First-principles data

compound, space group, method, result
Ga2B2N2SbAs, Pm, DFT-PBEsol, unit-cell volume 108.8 Å³; number of atoms in the cell 8
PdNiGe2, P2_1/m, DFT-PBEsol, unit-cell volume (Z = 2) 115.9 Å³; volume per atom 14.49 Å³
K3Mo2O7I, P63/mmc, PET-OMat-S (machine-learned potential), unit-cell volume 541.5 Å³; number of formula units Z 2
GaBr2I, P6_3/mmc, PET-OMat-S (machine-learned potential), unit-cell volume 341.0 Å³; number of atoms in the cell 8
tetragonal Ni3P, -, DFT-r2SCAN, unit-cell volume 340.2 Å³; number of atoms in the cell 32
SrCoTaO5, C2/c, r2SCAN+U, unit-cell volume (Z = 4) 435.2 Å³
Hf3Mn8In, P3m1, DFT-r2SCAN, unit-cell volume 191.0 Å³; number of atoms in the cell 12
Ba3MgSi2O8, C2/c, DFT-r2SCAN, unit-cell volume 797.4 Å³; number of atoms in the cell 56
Cu2PdGeO5, P2/m, DFT-r2SCAN, unit-cell volume 383.4 Å³; number of formula units Z 4; volume per atom 10.65 Å³
K4Zn3PdF12, Im-3m, DFT-r2SCAN, unit-cell volume (40 atoms) 554.4 Å³; volume per atom 13.86 Å³
BiScSe3, P2_1/m, r2SCAN+rVV10, unit-cell volume 268.3 Å³; number of atoms in the cell 10
NbCo, P6_3/mmc, SevenNet-l3i5 (machine-learned potential), unit-cell volume (12 atoms) 170.6 Å³